We ran PBE on tetragonal SmSiO₂N (space group No. 123) and found that its density is 7.45 g/cm³ and its energy above competing phases is 330 meV/atom.

When Ca3SnH2 (space group Cmcm) is calculated with r2SCAN+rVV10, the density is 3.08 g/cm³, the energy above competing phases is -29 meV/atom and the cohesive energy is 3.23 eV/atom.

We ran PBEsol on trigonal CsAu₃Se₂ (space group No. 164) and found that its lowest optical phonon at the zone centre (negative if imaginary) is 36.80 cm⁻¹.

When cubic Nb₃In (space group No. 223) is calculated with PBE, the density of states within about 0.2 eV of the Fermi level is 1.574 states/eV per atom.